Crystal, Space group, System, Functional, Shear sound speed (polycrystalline) [km/s], Debye temperature from elastic constants [K]
CsORb5Te2, "Cm, no. 8", -, GGA-PBEsol, 1.465, 145.7
Ge4Mo2Si4TaW, "Imm2, no. 44", -, PET-OMAD-S (machine-learned potential), 3.841, 519.6
AgPtRu2, "Pmmm, no. 47", -, GGA-PBEsol, 2.736, 373.0
Br3IK2Te, "Fmm2, no. 42", -, r²SCAN, 1.248, 123.1
Br3Cl3CsIn2Y, "P1, no. 1", -, HSE, 0.788, 77.00
O4SiTi, "Cmmm, no. 65", -, GGA-PBEsol, 5.930, 939.2
ordered Ta1.5Nb0.5Ni, "Fmm2, no. 42", -, MACE-MPA-0 (machine-learned potential), 2.100, 281.1
Na2PbI4, Imma, Imma order with 62% unlike pairs, PET-OMat-S (machine-learned potential), 1.409, 136.3